First-principles data

formula & symmetry & functional & result \\
\hline
Mg2SbPO6 & Cmcm & PBEsol & cell volume V 485.8 Å³; number of atoms in the cell 40; volume per atom 12.15 Å³ \\
Co2InAlO6 & P-1 & r²SCAN+U & unit-cell volume 217.6 Å³; number of formula units Z 2 \\
GaMo7Si15PO48 & P1 & r²SCAN+U & volume of the conventional unit cell 850.3 Å³; number of formula units Z 1; volume per atom 11.81 Å³ \\
C8H24In2N2 & P21/c & LDA & unit cell volume 602.4 Å³; number of formula units Z 2 \\